First-principles data

Q: What does GGA-PBEsol give for SrCrO4 in Pnma?
A: The volume of the conventional unit cell is 330.6 Å³, the number of atoms in the cell is 24 and the volume per atom is 13.78 Å³.

Q: What does r²SCAN give for LaAg2AlTe4 in I-42m?
A: The volume of the conventional unit cell (Z = 2) is 478.7 Å³.

Task: estimate the r²SCAN result for CaTiH4 in R-3m.
Answer: volume of the conventional unit cell (hexagonal axes) 169.1 Å³ and number of formula units Z 3

Task: estimate the Stillinger-Weber (force field) result for CdHgZn2S4 in P3m1.
Answer: volume of the conventional unit cell 177.9 Å³, number of formula units Z 1 and volume per atom 22.24 Å³

Task: estimate the r2SCAN+rVV10 result for C13H22O in P21.
Answer: volume of the conventional unit cell (72 atoms) 553.7 Å³

Task: estimate the HSE result for NaLi5Te2F2 in I4/mmm.
Answer: volume of the conventional unit cell 314.6 Å³, number of atoms in the cell 20 and volume per atom 15.73 Å³

Q: What does MACE-MPA-0 (machine-learned potential) give for LaYGa2O6 in R32?
A: The volume of the conventional unit cell (hexagonal axes) is 353.5 Å³ and the number of atoms in the cell is 30.

Task: estimate the MACE-MPA-0 (machine-learned potential) result for rock-salt PbSe in Fm-3m.
Answer: volume of the conventional unit cell 241.7 Å³ and number of atoms in the cell 8